Simulation summary

Task: estimate the PBE result for layered perovskite Sr2RuO4 in I4/mmm.
Answer: conventional cell volume (Z = 2) 193.9 Å³

Task: estimate the r²SCAN+rVV10 result for Cu2BrCl in No. 122.
Answer: unit cell volume (16 atoms) 327.2 Å³

Q: What does r2SCAN give for YRuIn4 in Pmma?
A: The unit cell volume is 270.4 Å³, the number of atoms in the cell is 12 and the volume per atom is 22.53 Å³.

Q: What does r²SCAN+rVV10 give for Ba2Bi3 in Immm?
A: The cell volume (Z = 2) is 385.1 Å³ and the volume per atom is 38.51 Å³.